Within r2SCAN, Al4GaN4As (space group I-4m2) (-1.5% uniaxial strain along [001]) is found to have an index of refraction n for 193 nm light of 2.647 and a k (193 nm) of 1.769.